First-principles data

r2SCAN with HSE06 band edges gives a zirconium-on-palladium antisite defect in monoclinic Bi2PdZrO6 (space group C2) (remark: further charges may be stable) a double donor level (2+/+) above Ev of 1.76 eV and a double donor level (2+/+) below Ec of 0.85 eV. r²SCAN predicts that Sc2MgAg3 (space group P-3m1) has a computed E_gap of 0.00 eV.